First-principles data

compound  space group  case  measured  method  remark  result
CaScSb  I4/mmm, #139  -  -  r2SCAN meta-GGA  -  modulus of elasticity in shear 34 GPa; elastic modulus (E) 85 GPa
InSbSe2  R-3m  electrons  -  HSE06 with spin–orbit coupling  -  thermoelectric power (TEP) at 900 K with doping of 1e+18 per cubic centimetre 28 μV/K; thermoelectric power (TEP) at 900 K with doping of 1e+19 per cubic centimetre 21 μV/K; thermoelectric power (TEP) at 900 K with doping of 1e+20 per cubic centimetre -44 μV/K; thermoelectric power (TEP) at 900 K with doping of 1e+21 per cubic centimetre -87 μV/K
Zn4MnOS4  Cm, #8  -  -  r2SCAN meta-GGA  -  calculated band gap 1.77 eV
SrLa5  P4/mmm, #123  -  -  r2SCAN meta-GGA  -  5d-projected electron count per La site in the occupied bands 2.3; DOS-weighted average of E − EF over occupied La 5d states -0.97 eV; 4f-projected electron count per La site in the occupied bands 0.1; DOS-weighted average of E − EF over occupied La 4f states -0.70 eV
Pd5Te  C2/m  -  -  r2SCAN meta-GGA  -  mean net atomic charge of Pd from Bader analysis -0.10 e; mean net atomic charge of Te from Bader analysis 0.50 e
LiNbO3-type ZnTiO3  R3c  P substituting for O, 1 in 24  undoped ZnTiO3 (R-3): band gap = 3.1 eV  DFT (PBEsol)  doubtful  calculated largest gap near EF 0.672 eV
BaSb2O6(11-20) [P-31m] contacted by Mg(10-11) [P6_3/mmc], coincidence cell 3  -  -  -  r2SCAN+rVV10 with HSE06 band edges  this method failed a lab check: a barrier's change between two metals on one substrate  electron injection barrier 0.312 eV; hole injection barrier 4.55 eV
CaRu2GeC  Cmcm, #63  -  -  r2SCAN meta-GGA  -  orbital-resolved DOS at EF for Ca 3d (eV⁻¹ per Ca atom) 0.31; orbital-resolved DOS at EF for Ru 4d (eV⁻¹ per Ru atom) 1.15; orbital-resolved DOS at EF for Ge 4s (eV⁻¹ per Ge atom) 0.052; orbital-resolved DOS at EF for Ge 4p (eV⁻¹ per Ge atom) 0.43; orbital-resolved DOS at EF for C 2p (eV⁻¹ per C atom) 0.20
Sr9In3O2  P-3m1  -  -  r2SCAN meta-GGA  -  total magnetic moment per atom 0.00 μB/atom
ZrTiNi2  P2_1/m, #11  -  -  r2SCAN meta-GGA  -  interband contribution to ε2 at 0.5 eV 62; interband contribution to ε2 at 0.75 eV 59; interband contribution to ε2 at 1 eV 41; interband contribution to ε2 at 1.25 eV 35; interband contribution to ε2 at 1.5 eV 28; interband contribution to ε2 at 2 eV 22
MgI2(0001) [P-3m1] on a CaZn2P2(0001) [P-3m1] substrate  -  -  -  r2SCAN+rVV10  -  interface separation energy 0.316 J/m^2; smallest cross-interface atomic separation 3.17 Å; dipole potential step across the interface -0.946 eV
ZrZn on InGaP2(001)  -  -  -  r2SCAN with HSE06 band edges  this method failed its lab check  electron injection barrier 0.90 eV; hole injection barrier 0.84 eV